Computed values

Within r2SCAN, Be2PH (space group Pm, monoclinic) is found to have a density of states effective mass for electrons of 1.2 m_0, an electron effective density of states (Nc) at 300 K of 3.2e+19 per cm³, an energy difference between the first and second conduction bands of 0.27 eV, a hole eff. mass of 0.60 m_0, a m_h* (DOS) of 0.98 m_0 and an effective density of states in the valence band at 300 K of 2.4e+19 per cm³. Na2V3Br8 (space group R-3m, rhombohedral) was studied in r²SCAN+U+rVV10, where its density of states effective mass for electrons equals 3.6 m_0, its electron effective density of states (Nc) at 300 K equals 1.7e+20 per cm³, its E(next same-spin CB) − E(lowest CB) equals 0.02 eV, its hole eff. mass equals 18 m_0, its m_h* (DOS) equals 9.5 m_0 and its effective density of states in the valence band at 300 K equals 7.4e+20 per cm³. Within r²SCAN+rVV10, ZnInGaSe3S (space group P1, triclinic) is found to have a density of states effective mass for electrons of 0.18 m_0, an electron effective density of states (Nc) at 300 K of 2e+18 per cm³, an energy difference between the first and second conduction bands of 1.34 eV, a hole eff. mass of 0.88 m_0, a m_h* (DOS) of 1.8 m_0 and an effective density of states in the valence band at 300 K of 6.1e+19 per cm³. Within r²SCAN+rVV10, C13H7F4N (space group Pc, monoclinic) is found to have a density of states effective mass for electrons of 4.4 m_0, an electron effective density of states (Nc) at 300 K of 2.3e+20 per cm³, an energy difference between the first and second conduction bands of 0.00 eV, a hole eff. mass of 2.4 m_0, a m_h* (DOS) of 3.3 m_0 and an effective density of states in the valence band at 300 K of 1.5e+20 per cm³.